Within DFT (r2SCAN), SrCu2Ga5 (space group Immm) is found to have an occupation n_3d per Cu atom of 9.7, a centroid of the occupied Cu 3d PDOS (EF = 0) of -3.85 eV, an occupation n_4s per Ga atom of 1.2, a centroid of the occupied Ga 4s PDOS (EF = 0) of -6.35 eV, an occupation n_4p per Ga atom of 2.3 and a centroid of the occupied Ga 4p PDOS (EF = 0) of -3.67 eV. Within DFT (r2SCAN), NiCu (space group Pnma, #62) is found to have a Curie point of 172 K, a T_ord (mean field) of 258 K, a TCW of 258 K and a magnon bandwidth of 543 meV. Ca7RhN6 (space group Ibam, #72) was studied in DFT (r2SCAN), where its TCW equals -279 K. Within DFT (r2SCAN), La10Se9S10 (space group P-4) is found to have a volume of 25.0 Å3/atom. Within r²SCAN+U+rVV10, Ag3VCl7 (space group Cm, #8) is found to have a magnetic polarization J of 0.043 T. MgGa2SiN4 (space group I-42m, #121) was studied in DFT (r2SCAN), where its maximum directional lattice thermal conductivity at 300 K from the Boltzmann transport equation with r2SCAN equals 88.98 W/(m K). Nb3B2As (space group P63/mmc, #194) was studied in DFT (r2SCAN), where its g(EF) equals 0.22 per eV per atom. Within DFT (r2SCAN), PKU-5 (Al4B6O15) is found to have a formation energy per atom of -2.88 eV per atom.